DFT results

With OFR2, we obtain for orthorhombic copper germanate (remark: doubtful: the run may have ended in a false, metastable or unconverged electronic or spin state) a total spin moment of 0.00 μB per formula unit.
With PBE+U, we obtain for rhombohedral Eu2Mn5Al12 (space group R-3m, #166) a total spin moment per formula unit of 4.39 μB.
With TASK, we obtain for CrAg3Te4 (space group P-43m) (remark: another spin order may be lower) a net moment per formula unit of 1.08 μB.
With r²SCAN, we obtain for RbGaPo2 (space group C2/c) a total magnetic moment of 0.00 μB per formula unit.
Calculations on Sr3V2O8 (space group R-3m) with r²SCAN yield a magnetic moment of 0.00 μB per formula unit.
Calculations on cubic VMnCoSi (space group F-43m, #216) with optPBE-vdW yield a total spin moment per formula unit of 0.93 μB.
Calculations on Sr14Nb6O29 (space group P1) with HSE yield a total magnetic moment of 0.00 μB/formula unit.
With r2SCAN+rVV10, we obtain for monoclinic Ga2S5 (space group C2/m, #12) a magnetic moment per formula unit of 0.00 μB.
With GGA-PBEsol, we obtain for tetragonal K2Nd2Sb2O (space group I4/mmm, #139) (remark: 4f moments left out) a total spin moment of 0.00 μB per formula unit.
Calculations on tetragonal Li2Ru4Ga3 (space group I4/mmm, #139) with r2SCAN+rVV10 yield a magnetic moment of 0.00 μB per formula unit.
Calculations on monoclinic MnVS3 (space group C2/m, #12) with rev-vdW-DF2 yield a net moment per formula unit of 0.00 μB.
Calculations on RbMoSbO6 (space group Ima2) with r²SCAN yield a magnetic moment of 0.00 μB/formula unit.
Calculations on rhombohedral CsLaCo2Br8 (space group R-3, #148) with r2SCAN+U+rVV10 yield a magnetic moment of 0.00 μB/formula unit.
Calculations on orthorhombic Li5NBr2 (space group Immm, #71) with r²SCAN yield a total magnetic moment per formula unit of 0.00 μB.
Calculations on cubic Ru3Ga (space group Fm-3m, #225) with r²SCAN (remark: another spin order may be lower) yield a magnetic moment per formula unit of 2.61 μB.
Calculations on rhombohedral TlLuO2 (space group R-3m, #166) with HSE06+D3 yield a total spin moment per formula unit of 0.00 μB.
Calculations on tetragonal ScV2H7 (space group P4/nmm, #129) with r²SCAN yield a magnetic moment of 0.00 μB/formula unit.
With r²SCAN, we obtain for hexagonal PrNi2Pt3 (space group P6/mmm, #191) (remark: 4f moments left out) a total magnetic moment of 0.00 μB/formula unit.
Calculations on cubic titanium monofluoride (space group Fm-3m, #225) with r²SCAN yield a net magnetic moment of 0.00 μB/formula unit.
Calculations on quaternary Heusler MnCoNiSn (space group F-43m, #216) with HISS yield a total spin moment of 6.12 μB/formula unit.
With r2SCAN+U, we obtain for Li2NiIO6 (space group R3) (remark: the magnetic order is undecided) a magnetic moment of 1.0 μB/formula unit.
With r2SCAN+rVV10, we obtain for tetragonal RbCu2As4 (space group P4_2/mmc, #131) a net magnetic moment of 0.00 μB/formula unit.
Calculations on tetragonal HfTiNbZn (space group P4mm, #99) with r²SCAN yield a total spin moment of 0.00 μB/formula unit.
Calculations on tetragonal MgSb2O4 (space group P4_2/mbc, #135) with HSE yield a total magnetic moment of 0.00 μB/formula unit.
Calculations on hexagonal lithium potassium molybdate (space group P6_3, #173) with GGA-PBE yield a total spin moment per formula unit of 0.00 μB.
With r2SCAN+U, we obtain for Zn2CoF6 (space group Cmmm) a magnetic moment per formula unit of 0.00 μB.
Calculations on cubic NiRhPdGa (space group F-43m, #216) with LDA yield a total spin moment of 0.65 μB per formula unit.
Calculations on tetragonal Ba2CuAuO4 (space group P4/mmm, #123) with optB86b-vdW yield a magnetic moment per formula unit of 0.00 μB.
With r²SCAN, we obtain for SrLaNiO4 (space group I4mm) (remark: other calculations of this phase find no net moment) a net moment per formula unit of 1.00 μB.
Calculations on orthorhombic NaLaNb4O12 (space group Pmm2, #25) with r²SCAN yield a total spin moment of 0.00 μB/formula unit.
Calculations on NaTh4Se5 (space group I4/mmm) with r²SCAN yield a magnetic moment per formula unit of 0.00 μB.
With AM05+SOC, we obtain for tetragonal Ti5Co4Al (space group P4/mmm, #123) a total spin moment of 3.14 μB/formula unit.